First-principles data

GaSbTe [Pnma], temperature: 900, bands: hse06, carriers: holes, doping: 19 by strained cells' stresses (r2SCAN) -> longitudinal elastic constant c_l (input to AMSET) 28 GPa
silicon(II) sulfide [Cmc2₁] by strained cells' stresses (r2SCAN+rVV10) -> longitudinal elastic constant c_l (input to AMSET) 63 GPa